Calculated properties

When indium at the zinc position in MnZnTi₂O₆ (space group R3) (1/4 substitution) is calculated with DFT-r2SCAN, the substitution energy is 1.2 eV.

We ran DFT-HSE06 on bismuth at the antimony position in Ni₂AuInSb (space group P3m1) (1/6 substitution) and found that its substitution energy is 0.8 eV.

When sulfur at the oxygen position (site 1 of 3) in double perovskite MgLa₂HfO₆ (1/24 substitution) is calculated with MACE-MPA-0 (machine-learned potential), the substitution energy is 4.0 eV.

We ran DFT-PBEsol on B substituting for P in ScZr2P (space group Cmcm) (1 in 6) and found that its substitution energy is 2.7 eV.